{"formula": "CaCu₃S₃", "sg": "R3̄", "xc": "r2SCAN", "plasma frequency [eV]": 2.38, "root-mean-square Fermi velocity [×10⁵ m/s]": 2.55, "electrical resistivity times electron MFP [×10⁻¹⁶ Ω m²]": 24.1, "smallest intraband plasma frequency [eV]": 1.47, "largest principal plasma frequency [eV]": 2.72, "ρ0λ along the best axis [×10⁻¹⁶ Ω m²]": 18.7}